DFT results

1. Y3Pd2Zn intermetallic [P4/mmm]: DFT-r2SCAN phonon contribution to the basal-plane electrical resistivity at 300 K 19.05 μΩ·cm, e-ph resistivity at 300 K (I ∥ c) 44.64 μΩ·cm, EPC constant λ 0.406, mean free path le of conduction electrons at 300 K 5.806 nm
2. strontium tantalum nitride (SrTaN2) [R-3m]: DFT-PBEsol phonon contribution to the basal-plane electrical resistivity at 300 K 31.68 μΩ·cm, e-ph resistivity at 300 K (I ∥ c) 46.80 μΩ·cm, EPC constant λ 0.776, mean free path le of conduction electrons at 300 K 3.486 nm